Calculated properties

* monoclinic Be₂CuZnAl₂ in Pm: PET-OMat-S (machine-learned potential) volume of the conventional unit cell 163.2 Å³, number of formula units Z 2, volume per atom 13.60 Å³
* Li2US3 in C2/m: DFT-PBEsol volume of the unit cell (24 atoms) 450.7 Å³, volume per atom 18.78 Å³
* orthorhombic KCu₂S₂ in Pnma: r²SCAN+rVV10 volume of the unit cell 358.0 Å³, number of formula units Z 4
* CoNi3Si8 in Cmmm: DFT-PBE unit cell volume (24 atoms) 316.1 Å³
* CuPt-type GaAs₀.₅Sb₀.₅: DFT-PBEsol cell volume V (hexagonal axes, 12 atoms) 307.8 Å³, volume per atom 25.65 Å³
* hexagonal AmCl₃ in P6₃/m: MS0 unit cell volume 201.0 Å³, number of formula units Z 2
* rhombohedral KNbO₂ in R3m: DFT-r2SCAN unit cell volume (hexagonal axes) 152.7 Å³, number of formula units Z 3
* MgCdSe2 in P4/mmm: HSEsol unit cell volume (4 atoms) 85.02 Å³
* monoclinic Y₂CoIr₂Ni in C2/m: DFT-HSE06 volume of the unit cell (Z = 2) 194.2 Å³
* tetragonal PbSi₄C₃Ge₂ in I-4m2: DFT-PBEsol unit cell volume (20 atoms) 311.6 Å³, volume per atom 15.58 Å³
* In4SnSb in P4mm: OFR2 volume of the conventional unit cell (Z = 1) 162.3 Å³
* Sr3AlO in Pm-3m: SevenNet-0 (machine-learned potential) cell volume 140.1 Å³, number of atoms in the cell 5
* hcp Zn in P63/mmc: r²SCAN+rVV10 unit cell volume (2 atoms) 28.16 Å³
* monoclinic LaCu₃O₆ in P2₁/c: DFT-r2SCAN conventional cell volume 483.2 Å³, number of formula units Z 4, volume per atom 12.08 Å³
* TaTiO4 in Cmmm: MACE-MPA-0 (machine-learned potential) conventional cell volume 137.1 Å³, number of atoms in the cell 12
* rhombohedral KAg₃S₂ in R-3m: MACE-MPA-0 (machine-learned potential) volume of the conventional unit cell (hexagonal axes) 430.7 Å³, number of atoms in the cell 18